Computed values

With DFT (PBE), we obtain for NaBF4 (space group Cmcm) a cell volume of 332.6 Å³ and a number of atoms in the cell of 24.